Within PBE-D3, ZIF-type Mg MOF with linker position 2 occupied by Cl and both 4 and 5 by F is found to have a static permittivity of 2.06, a density of 1.16 g/cm³ and a largest sphere that fits of 10.3 Å.